Calculations on YIrGe (Pnma) with MACE-MPA-0 (machine-learned potential) yield a cell volume V (12 atoms) of 227.8 Å³ and a volume per atom of 18.98 Å³. With PET-MAD-S 1.6+D3(BJ) (machine-learned potential), we obtain for ordered GaAs₀.₆Sb₀.₄ (R3m, No. 160) a conventional cell volume (hexagonal axes) of 744.3 Å³, a number of atoms in the cell of 30 and a volume per atom of 24.81 Å³. Calculations on antiperovskite Co₃AlC with MACE-MPA-0 (machine-learned potential) yield a unit cell volume (5 atoms) of 51.43 Å³ and a volume per atom of 10.29 Å³. Calculations on Ru2GaGe (Fm-3m) with HSE06 yield a conventional cell volume (16 atoms) of 213.4 Å³ and a volume per atom of 13.34 Å³. With HSE06, we obtain for Mg₃Cu₆AlGa₂ (C2/m, No. 12) a cell volume V (24 atoms) of 344.4 Å³. Calculations on NaCON (R3̄c, No. 167) with r²SCAN yield a unit cell volume (hexagonal axes, 72 atoms) of 766.8 Å³. Calculations on Ba₂Co₃IrAs₄ (C222, No. 21) with HSE06 (remark: doubtful) yield a cell volume V (Z = 2) of 422.7 Å³. Calculations on Hf₂TaNi₉ (P4/mmm, No. 123) with r²SCAN yield a volume of the conventional unit cell (12 atoms) of 149.6 Å³.